Computed values

We ran r2SCAN+rVV10 on ordered Hf0.5Zr0.5Br2 (space group Pmn2_1) and found that its net magnetic moment μ is 0.0 μB/atom.
When PtPr2 (space group Pnma) is calculated with r2SCAN (remark: 4f moments left out), the net magnetic moment μ is 0.0 μB/atom.
We ran r2SCAN on AuAlSe2 (space group I-42d) and found that its net magnetic moment μ is 0.0 μB/atom.
We ran PBE on LaRuSn2 (space group Cmcm) and found that its net magnetic moment μ is 0.0 μB/atom.
When Re2ThGe2 (space group I4/mmm) is calculated with r2SCAN, the net magnetic moment μ is 0.0 μB/atom.
We ran r2SCAN+rVV10 on V6SeS11 (space group Pm) (remark: the magnetic order is undecided) and found that its net magnetic moment μ is 0.0 μB/atom.
When Rh8FeMg3O16 (space group Cm) is calculated with PBE+U, the net magnetic moment μ is 0.1 μB/atom.
When Au4YSi2 (space group Cmmm) is calculated with r2SCAN, the net magnetic moment μ is 0.0 μB/atom.
When TaC2O4 (space group Fmmm) is calculated with r2SCAN+rVV10, the net magnetic moment μ is 0.0 μB/atom.
We ran r2SCAN on Tl4Mn3V3O12 (space group F222) and found that its net magnetic moment μ is 0.3 μB/atom.
We ran r2SCAN+rVV10 on Ac3GaN (space group Pm-3m) and found that its net magnetic moment μ is 0.0 μB/atom.
When CoMnP2 (space group Pmn2_1) is calculated with r2SCAN (remark: the magnetic order is undecided), the net magnetic moment μ is 0.0 μB/atom.
We ran r2SCAN+rVV10 on TlGeI2Cl (space group Pm) and found that its net magnetic moment μ is 0.0 μB/atom.
When CrBa2O3 (space group Immm) is calculated with r2SCAN, the net magnetic moment μ is 0.0 μB/atom.
We ran HSE06+D3 on PbNaF3 (space group P6_3) and found that its net magnetic moment μ is 0.0 μB/atom.
We ran r2SCAN on ordered Mg0.75Zn0.25O (space group Pm-3m) and found that its net magnetic moment μ is 0.0 μB/atom.